formula & space group & functional & remark & result \\
\hline
Na$_{2}$B$_{29}$ & Imm2 & r²SCAN & - & elastic constant (C44) 114 GPa; elastic constant (C55) 178 GPa; elastic constant (C66) 78.6 GPa \\
Sr5Zn3 & I4/mcm & r²SCAN & - & elastic constant (C11) 35.9 GPa; elastic constant (C12) 12.2 GPa; elastic constant (C13) 16.6 GPa; elastic constant (C33) 33.2 GPa; elastic constant (C44) 13.3 GPa; elastic constant (C66) 11.4 GPa \\
Sc$_{6}$Mg$_{2}$CO & Fm-3m & r²SCAN & - & elastic constant (C11) 130 GPa; elastic constant (C12) 66.7 GPa; elastic constant (C44) 77.9 GPa \\
VN$_{3}$S$_{2}$Br$_{2}$ & P-1 & r2SCAN+rVV10 & - & elastic constant (C45) 1.0 GPa; elastic constant (C46) 1.9 GPa; elastic constant (C56) -1.6 GPa \\
Mg$_{2}$Pd$_{3}$Au & Cmmm & r²SCAN & - & elastic constant (C11) 183 GPa; elastic constant (C12) 90.6 GPa; elastic constant (C13) 118 GPa; elastic constant (C22) 177 GPa; elastic constant (C23) 110 GPa; elastic constant (C33) 153 GPa \\
CsRbS & P4/nmm & r2SCAN+rVV10 & - & elastic constant (C11) 26.4 GPa; elastic constant (C12) 15.2 GPa; elastic constant (C13) 11.8 GPa; elastic constant (C33) 28.5 GPa; elastic constant (C44) 6.0 GPa; elastic constant (C66) 9.3 GPa \\
Mn$_{4}$AlGe & Pmc2$_{1}$ & r²SCAN & - & elastic constant (C44) 39.4 GPa; elastic constant (C55) 77.5 GPa; elastic constant (C66) 85.5 GPa \\
CaCo$_{3}$(CO$_{3}$)$_{4}$ & P1 & r2SCAN+U & - & elastic constant (C45) 16.2 GPa; elastic constant (C46) 3.7 GPa; elastic constant (C56) -0.7 GPa \\
Cu$_{5}$Au$_{4}$Ga & P-1 & r²SCAN & - & elastic constant (C24) -5.6 GPa; elastic constant (C25) 6.6 GPa; elastic constant (C26) 12.7 GPa; elastic constant (C34) -7.3 GPa; elastic constant (C35) -13.1 GPa; elastic constant (C36) -0.3 GPa \\
YPd2Pt3 & P6/mmm & r²SCAN & - & elastic constant (C11) 293 GPa; elastic constant (C12) 143 GPa; elastic constant (C13) 122 GPa; elastic constant (C33) 312 GPa; elastic constant (C44) 60.1 GPa \\
BaRhPt$_{2}$In$_{4}$ & R-3m & r²SCAN & - & elastic constant (C11) 153 GPa; elastic constant (C12) 68.3 GPa; elastic constant (C13) 39.6 GPa; elastic constant (C33) 77.4 GPa; elastic constant (C44) 31.0 GPa; elastic constant (C14) -23.0 GPa \\
NH$_{4}$TlCl$_{4}$ & I4$_{1}$/a & r2SCAN+rVV10 & - & elastic constant (C11) 23.5 GPa; elastic constant (C12) 14.3 GPa; elastic constant (C13) 12.6 GPa; elastic constant (C33) 26.1 GPa; elastic constant (C44) 5.6 GPa; elastic constant (C66) 8.2 GPa \\
Rh5PdAl6 & Immm & r²SCAN & elastically unstable & elastic constant (C44) 113 GPa; elastic constant (C55) -8.4 GPa; elastic constant (C66) 114 GPa \\
MnPd$_{2}$O$_{6}$ & P-31m & r2SCAN+rVV10 & - & elastic constant (C11) 352 GPa; elastic constant (C12) 89.0 GPa; elastic constant (C13) 28.3 GPa; elastic constant (C33) 47.5 GPa; elastic constant (C44) 17.6 GPa; elastic constant (C15) 12.4 GPa \\
HgBeS$_{2}$ & Pmn2$_{1}$ & r²SCAN & - & elastic constant (C44) 41.2 GPa; elastic constant (C55) 43.9 GPa; elastic constant (C66) 18.5 GPa \\
ordered W$_{0.25}$Mo$_{0.75}$B & Amm2 & r²SCAN & - & elastic constant (C11) 584 GPa; elastic constant (C12) 195 GPa; elastic constant (C13) 223 GPa; elastic constant (C22) 565 GPa; elastic constant (C23) 228 GPa; elastic constant (C33) 555 GPa \\
Sr$_{5}$Ag & P4/mmm & r²SCAN & - & elastic constant (C11) 35.0 GPa; elastic constant (C12) 0.8 GPa; elastic constant (C13) 11.2 GPa; elastic constant (C33) 22.7 GPa; elastic constant (C44) 9.6 GPa; elastic constant (C66) 1.3 GPa \\
NaLiAs$_{2}$S$_{4}$ & P1 & r²SCAN & - & elastic constant (C24) 0.7 GPa; elastic constant (C25) -0.2 GPa; elastic constant (C26) 0.4 GPa; elastic constant (C34) -0.6 GPa; elastic constant (C35) 0.4 GPa; elastic constant (C36) 0.1 GPa \\
Na4Sn4(C2O4)3F6 & P-1 & r²SCAN & - & elastic constant (C44) 8.6 GPa; elastic constant (C55) 12.6 GPa; elastic constant (C66) 21.3 GPa; elastic constant (C14) 12.1 GPa; elastic constant (C15) 12.1 GPa; elastic constant (C16) 3.9 GPa \\
MnTaNbO6 & P21212 & r2SCAN+U & - & elastic constant (C11) 267 GPa; elastic constant (C12) 125 GPa; elastic constant (C13) 94.1 GPa; elastic constant (C22) 223 GPa; elastic constant (C23) 112 GPa; elastic constant (C33) 206 GPa \\
HfPtCu & I4mm & r²SCAN & - & elastic constant (C11) 229 GPa; elastic constant (C12) 164 GPa; elastic constant (C13) 128 GPa; elastic constant (C33) 344 GPa; elastic constant (C44) 65.9 GPa; elastic constant (C66) 122 GPa \\
tetragonal AlCrO$_{6}$Sb & P4$_{2}$nm, #102 & r2SCAN+U and HSE06 & - & elastic constant (C11) 322 GPa; elastic constant (C12) 196 GPa; elastic constant (C13) 156 GPa; elastic constant (C33) 484 GPa; elastic constant (C44) 85.6 GPa; elastic constant (C66) 235 GPa \\
SrAg$_{2}$InSn & Imm2 & r²SCAN & - & elastic constant (C44) 13.7 GPa; elastic constant (C55) 14.3 GPa; elastic constant (C66) 12.1 GPa \\
UCr4C4 & I4/m & r²SCAN & - & elastic constant (C16) -14.0 GPa \\
Sr$_{2}$La$_{6}$Cu$_{3}$IrO$_{16}$ & C2/m & r²SCAN & - & elastic constant (C11) 201 GPa; elastic constant (C12) 101 GPa; elastic constant (C13) 88.7 GPa; elastic constant (C22) 211 GPa; elastic constant (C23) 102 GPa; elastic constant (C33) 217 GPa \\
CaBi3S6 & P21/m & r2SCAN+rVV10 & - & elastic constant (C11) 79.9 GPa; elastic constant (C12) 29.5 GPa; elastic constant (C13) 34.2 GPa; elastic constant (C22) 94.3 GPa; elastic constant (C23) 25.1 GPa; elastic constant (C33) 59.9 GPa \\
TiIrSi & Pnma & r²SCAN & - & elastic constant (C11) 332 GPa; elastic constant (C12) 151 GPa; elastic constant (C13) 144 GPa; elastic constant (C22) 345 GPa; elastic constant (C23) 181 GPa; elastic constant (C33) 415 GPa \\
Ba2CuZnO2Se2 & P3m1 & r²SCAN & - & elastic constant (C11) 88.8 GPa; elastic constant (C12) 48.5 GPa; elastic constant (C13) 35.7 GPa; elastic constant (C33) 80.7 GPa; elastic constant (C44) 24.0 GPa; elastic constant (C14) -0.5 GPa \\
La$_{3}$Pt$_{4}$Ge$_{2}$ & C2/m & r²SCAN & - & elastic constant (C44) 25.6 GPa; elastic constant (C55) 37.2 GPa; elastic constant (C66) 24.0 GPa; elastic constant (C15) -13.6 GPa; elastic constant (C25) -28.6 GPa; elastic constant (C35) -16.0 GPa \\
Sc$_{2}$FeSnSi & C2/m & r²SCAN & - & elastic constant (C44) 53.8 GPa; elastic constant (C55) 57.3 GPa; elastic constant (C66) 64.6 GPa; elastic constant (C15) -3.4 GPa; elastic constant (C25) 1.8 GPa; elastic constant (C35) 2.1 GPa \\
NiMn$_{2}$O$_{6}$ & C2/m & r2SCAN+U+rVV10 & - & elastic constant (C46) -5.4 GPa \\
SrMn$_{2}$V$_{2}$O$_{8}$ & I4$_{1}$cd & r2SCAN+U & - & elastic constant (C11) 141 GPa; elastic constant (C12) 54.8 GPa; elastic constant (C13) 55.1 GPa; elastic constant (C33) 126 GPa; elastic constant (C44) 39.0 GPa; elastic constant (C66) 34.2 GPa \\